According to DFT (PBE), LiTaO3 (#12) has a unit cell volume of 249.4 Å³, a number of atoms in the cell of 20 and a volume per atom of 12.47 Å³.
At the rigid-ion Morse (force field) level, Mg3Zn5O8 (#156) shows a unit cell volume of 188.6 Å³, a number of formula units Z of 1 and a volume per atom of 11.79 Å³.
According to PET-OMAD-S (machine-learned potential), NaGaSi2O6 clinopyroxene has a unit cell volume (Z = 4) of 422.7 Å³.
According to DFT (PBEsol), ZrPd2 (#139) has a unit cell volume of 100.5 Å³ and a number of atoms in the cell of 6.
According to DFT-LDA, Sn2TeSe (#123) has a unit cell volume of 114.4 Å³ and a number of formula units Z of 1.
According to MACE-MPA-0 (machine-learned potential), SnGeSi4 (#2) has a unit cell volume (Z = 2) of 276.6 Å³.
According to MS2, KIn(TeO3)2 (Pnma) has a unit cell volume (40 atoms) of 648.4 Å³.
At the DFT (r2SCAN) level, Ti4SiC2S (#38) shows a unit cell volume of 203.6 Å³ and a number of formula units Z of 2.
According to DFT (r2SCAN), Hf2FeCo2Si (#63) has a unit cell volume of 330.0 Å³, a number of atoms in the cell of 24 and a volume per atom of 13.75 Å³.
At the DFT (r2SCAN) level, Y3IrO (Cmcm) shows a unit cell volume (Z = 4) of 406.4 Å³ and a volume per atom of 20.32 Å³.
At the PET-MAD-S 1.6 (machine-learned potential) level, K3Na3As2PH3 (R3) shows a unit cell volume (hexagonal axes) of 851.3 Å³ and a number of atoms in the cell of 36.
At the DFT (r2SCAN) level, Ag2GeO3 (#19) shows a unit cell volume of 343.7 Å³, a number of atoms in the cell of 24 and a volume per atom of 14.32 Å³.